Calculated properties

MgTe<sub>2</sub>O<sub>5</sub> (110)/InGaO<sub>3</sub> (0001) heterointerface / r2SCAN+rVV10 with HSE06 band edges / valence offset (film less substrate) 1.78 eV / conduction offset (film less substrate) 1.75 eV